Simulation summary

According to DFT (LDA), Cd$_{6}$SSe$_{5}$ (C2/m) has a unit cell volume (24 atoms) of 511.1 Å³ and a volume per atom of 21.29 Å³.
At the DFT (LDA) level, AlBSb2 (P-3m1) shows a unit cell volume of 175.5 Å³ and a number of formula units Z of 2.
At the PET-OMat-S (machine-learned potential) level, Co4Si (I4/m) shows a unit cell volume (Z = 2) of 106.6 Å³ and a volume per atom of 10.66 Å³.
According to r2SCAN+U+rVV10, TlVI3 (C2/c) has a unit cell volume (Z = 4) of 708.8 Å³ and a volume per atom of 35.44 Å³.
At the DFT-PBEsol level, the titanium tantalum niobium carbide Ti$_{2}$TaNbC$_{3}$ (Cm) shows a unit cell volume of 164.4 Å³ and a number of atoms in the cell of 14.
According to PET-OMat-S (machine-learned potential), the Nb-Cr compound Nb$_{5}$Cr (Cmmm) has a unit cell volume (12 atoms) of 207.0 Å³.
At the PET-OMat-S (machine-learned potential) level, Ag2HgSiS2Se2 (Fmm2) shows a unit cell volume of 795.7 Å³ and a number of formula units Z of 4.
At the PET-OMat-S (machine-learned potential) level, the Ba-La-Ir compound BaLa$_{2}$Ir (R-3m) shows a unit cell volume (hexagonal axes, 12 atoms) of 493.6 Å³.
According to DFT-PBE, Ga$_{3}$P$_{2}$As (Imm2) has a unit cell volume of 262.8 Å³ and a number of formula units Z of 2.
At the DFT-r2SCAN level, the Nb-Zr-Mo compound NbZrMo$_{4}$ (F-43m) shows a unit cell volume of 424.1 Å³ and a number of atoms in the cell of 24.
According to DFT-PBEsol, ordered Mg$_{0.875}$Zn$_{0.125}$Se (Cmmm) has a unit cell volume (32 atoms) of 640.1 Å³ and a volume per atom of 20.00 Å³.
At the PBE+D3 level, ordered CdSe$_{0.5}$Te$_{0.5}$ (P-4m2) shows a unit cell volume of 125.2 Å³ and a number of atoms in the cell of 4.
At the r2SCAN+U level, SrBiCoSbO$_{6}$ (R3) shows a unit cell volume (hexagonal axes, 30 atoms) of 390.9 Å³.
According to DFT-PBEsol, RuCo2NiSi8 (Pmmm) has a unit cell volume of 157.9 Å³ and a number of formula units Z of 1.
At the DFT-PBE level, L10 AgPd shows a unit cell volume (Z = 1) of 32.90 Å³ and a volume per atom of 16.45 Å³.
According to PET-OMAD-S (machine-learned potential), the potassium gold hydride K$_{2}$AuH$_{5}$ (I4mm) has a unit cell volume of 268.7 Å³ and a number of formula units Z of 2.
At the DFT-HSE06 level, the scandium indium silver selenide Sc$_{3}$In$_{2}$AgSe$_{8}$ (R3m) shows a unit cell volume (hexagonal axes, Z = 3) of 1081 Å³ and a volume per atom of 25.73 Å³.
According to DFT (LDA), the molybdenum tantalum carbide MoTaC$_{2}$ (P6$_{3}$/mmc) has a unit cell volume (Z = 2) of 84.55 Å³.
At the DFT-PBEsol level, the Ba-Ir-Pd-In compound Ba$_{2}$IrPdIn$_{4}$ (Amm2) shows a unit cell volume (Z = 2) of 406.0 Å³.
According to PET-OMat-S (machine-learned potential), the V-Cr compound V$_{3}$Cr (C2/m) has a unit cell volume (Z = 2) of 103.2 Å³.
According to DFT-r2SCAN, the Nb-Ga compound Nb$_{7}$Ga$_{3}$ (C2/m) has a unit cell volume (20 atoms) of 340.8 Å³ and a volume per atom of 17.04 Å³.
At the DFT-r2SCAN level, the calcium aluminum hafnium oxide Ca$_{2}$Al$_{2}$Hf$_{2}$O$_{9}$ (Pbcn) shows a unit cell volume (Z = 4) of 747.6 Å³.
At the SOGGA11 level, CsCl-type RhZr shows a unit cell volume (2 atoms) of 35.73 Å³ and a volume per atom of 17.87 Å³.
According to DFT-PBEsol, Ga$_{2}$PSb (R3m) has a unit cell volume (hexagonal axes) of 290.2 Å³ and a number of formula units Z of 3.
At the DFT-r2SCAN level, the yttrium silver oxide YAgO$_{2}$ (I4$_{1}$/amd) shows a unit cell volume (32 atoms) of 514.2 Å³.
According to DFT-r2SCAN, the tin germanide SnGe$_{3}$ (Pmm2) has a unit cell volume of 206.0 Å³ and a number of formula units Z of 2.
According to rVV10, HfZr$_{2}$S$_{3}$Se$_{3}$ (P3m1) has a unit cell volume of 219.9 Å³ and a number of atoms in the cell of 9.
According to DFT-r2SCAN, the silver tin selenide Ag$_{8}$SnSe$_{6}$ (Pmn2$_{1}$) (remark: it relaxed far from the starting structure) has a unit cell volume (Z = 2) of 696.9 Å³.
According to DFT-HSE06, the Sr-Ir-Ru compound Sr$_{8}$IrRu$_{3}$ (Pm-3m) has a unit cell volume of 377.3 Å³, a number of atoms in the cell of 12 and a volume per atom of 31.44 Å³.
According to PET-OMAD-S (machine-learned potential), GaIn2N3 (P3m1) has a unit cell volume of 84.83 Å³ and a number of formula units Z of 1.
According to HSEsol, the lead magnesium cadmium telluride PbMg$_{7}$Cd$_{24}$Te$_{32}$ (Fmm2) has a unit cell volume (Z = 4) of 8737 Å³.
According to DFT-r2SCAN, ZnWO$_{3}$F$_{2}$ (Cmcm) has a unit cell volume of 353.4 Å³ and a number of formula units Z of 4.